crystal	symmetry	method	remark	result
Ru₂Co₄InAl	R3̄m	SCAN	another spin order may be lower	total spin moment per formula unit 9.69 μB
GeSiTe₃	R3m	r2SCAN+D4	-	total spin moment 0.00 μB per formula unit
ScZn₂Ge₂	Cmcm	r2SCAN	-	net magnetic moment 0.00 μB/formula unit
Sr₂Mg₂P₂Te	R3̄m	r2SCAN+rVV10	-	net magnetic moment 0.00 μB/formula unit
FeAs₂O₆	C2/m	r2SCAN+U	-	total magnetic moment per formula unit 0.00 μB
Fe₂Re	P6₃/mmc	PBEsol	another spin order may be lower	total spin moment 2.03 μB/formula unit
Cs₃KMn₂F₁₂	P4̄m2	PBE+U	another spin order may be lower	total magnetic moment per formula unit 5.99 μB
Co₂ZnAl₃	P4/mmm	TASK	other calculations of this phase find no net moment	magnetic moment 1.17 μB/formula unit
FeRu₂Al	R3̄m	PBEsol+SOC	-	M_tot per f.u. 0.00 Bohr magnetons
Rb₇NbBi₂Sb₂	Imma	r2SCAN+rVV10	-	magnetic moment per formula unit 0.00 μB
Bi₂Co₂O₇	Fd3̄m	r2SCAN	-	magnetic moment 2.00 μB/formula unit
TaGa₃	P6/mmm	r2SCAN	-	magnetic moment 0.00 μB per formula unit
SrZnSb₂	P4/nmm	r2SCAN+rVV10	-	total spin moment 0.00 μB per formula unit
PdNi₂Ga	P4/mmm	r2SCAN	-	total magnetic moment per formula unit 0.93 μB
Ga₂Al₃Ge₃Te₄	R3̄m	r2SCAN+rVV10	-	magnetic moment 0.00 μB/formula unit
KBaGa	Cmcm	r2SCAN	-	magnetic moment per formula unit 0.00 μB
ErRh3C	Pm-3m	PBE	other calculations of this phase find no net moment	magnetic moment 2.78 μB per formula unit
SrBi2O4	C2/m	r2SCAN+rVV10	-	total spin moment per formula unit 0.00 μB
Pb₂CrSe₂Te	P3m1	r2SCAN	another spin order may be lower	net magnetic moment 3.33 μB per formula unit
ZrWCoSi₂	F222	r2SCAN	another spin order may be lower	total spin moment 2.16 μB per formula unit
Be₅Te₄S	I4̄	r2SCAN+rVV10	-	M_tot per f.u. 0.00 Bohr magnetons
Heusler MnNi2Sb	Fm-3m	LDA	-	net moment per formula unit 3.61 μB
V₂ReMn	Fm3̄m	r2SCAN	-	total magnetic moment 0.17 μB per formula unit
NaTlPtS₂	Cmc2₁	PBE	-	magnetic moment per formula unit 0.00 μB
PdAg₂Cd	I4/mmm	PBEsol	-	net moment per formula unit 0.00 μB
ZrRu2SiC	Cmcm	r2SCAN	-	total magnetic moment 0.00 μB/formula unit
CsMnFeCl₆	P3̄1c	r2SCAN	not the ground state	total spin moment 10.00 μB per formula unit
HgCdPCl	Pmma	r2SCAN+rVV10	-	M_tot 0.00 μB per formula unit
CuAu-ordered CuInS2	P-4m2	r2SCAN	-	total magnetic moment 0.00 μB per formula unit
Y₂GeI₂	R3̄m	r2SCAN+D4	-	magnetic moment per formula unit 0.00 μB
Nb₃AsTe₃	P6₃/m	r2SCAN+rVV10	-	total spin moment 0.00 μB per formula unit
Ho₂Pt₅Si₂	P4/mmm	r2SCAN	4f moments left out	net magnetic moment 0.00 μB/formula unit